{"compound": "Mg2Hf2AsP3", "space_group": "Pm", "system": "at 1.5 GPa", "method": "HSE06", "DOS within ~0.2 eV of EF [states/eV per atom]": 0.100}
{"compound": "Hg3Zn5S6Se2", "space_group": "P3m1", "method": "Stillinger-Weber (force field)", "lowest zone-center optical phonon frequency (negative if imaginary) [cm⁻¹]": 22.70}
{"compound": "BaTiSe3", "space_group": "Cmc21", "method": "r²SCAN+rVV10", "interband transition threshold [eV]": 0.39, "total solar absorptance of an opaque surface [%]": 67, "visible light transmittance of a 10 nm film [%]": 46, "width of the energy range where the principal components of Re ε differ in sign [eV]": 0.00, "mean ε2 over 800–2500 nm (interband only, no Drude term)": 6.8}
{"compound": "MoSiGe", "space_group": "P3212", "system": "-0.75% biaxial strain in the (0001) plane", "method": "r2SCAN", "remark": "doubtful: the gap is so narrow that the bands may be crossed or inverted", "computed electronic band gap [eV]": 0.13}
{"compound": "BaRh2GaAs", "space_group": "I4mm", "system": "-0.5% biaxial strain in the (100) plane", "method": "optB88-vdW", "computed electronic band gap [eV]": 0.00}
{"compound": "TaNbZnNi", "space_group": "P4mm", "method": "PET-OMat-S (machine-learned potential)", "arithmetic mean of the Voigt and Reuss shear moduli [GPa]": 37.80, "aggregate Young's modulus Y (VRH) [GPa]": 105.1, "elastic stiffness constant C11 [GPa]": 210.7, "elastic stiffness constant C12 [GPa]": 147.7, "elastic stiffness constant C13 [GPa]": 129.7, "elastic stiffness constant C33 [GPa]": 209.3}
{"compound": "YNbN2", "space_group": "Pnma", "method": "r2SCAN", "nearest-neighbour bond length d(Nb–N) [Å]": 2.05, "nearest-neighbour bond length d(Y–N) [Å]": 2.43}
{"compound": "SrAgGe2O6", "space_group": "C2/c", "method": "r2SCAN", "4d orbital population per Ag atom (occupied states)": 9.4, "centroid of the occupied Ag 4d PDOS (E_VBM = 0) [eV]": -2.79, "4s orbital population per Ge atom (occupied states)": 0.5, "centroid of the occupied Ge 4s PDOS (E_VBM = 0) [eV]": -7.54, "4p orbital population per Ge atom (occupied states)": 1.0, "centroid of the occupied Ge 4p PDOS (E_VBM = 0) [eV]": -4.29}
{"compound": "Ti6C5", "space_group": "C2/m", "system": "dilute Al solute", "method": "r2SCAN", "solution energy of Al [eV]": 1.44, "solution energy of Al at the solubility limit [eV]": 1.81, "change in crystal volume on incorporating a single aluminum impurity [Å³]": -0.8}
{"compound": "CaRhSi4", "space_group": "C2/m", "method": "r2SCAN", "nearest-neighbour bond length d(Rh–Si) [Å]": 2.33, "nearest-neighbour bond length d(Ca–Si) [Å]": 2.98}
{"compound": "TlPt2Se3", "space_group": "P-3m1", "system": "Pt 4f core level, reference: platinum, in space group 225", "method": "r2SCAN", "core-electron binding energy (CEBE) measured from the VB top [eV]": 72.03, "BE shift [eV]": 0.96, "initial-state core-level shift [eV]": -0.05, "final-state part of the XPS binding energy shift [eV]": 1.02}
{"compound": "InAl3P3As", "space_group": "Pmm2", "method": "r²SCAN+D3(BJ)", "lowest zone-center optical phonon frequency (negative if imaginary) [cm⁻¹]": 74.98, "average high-frequency dielectric constant": 8.007, "zero-frequency electronic refractive index (directional average)": 2.830}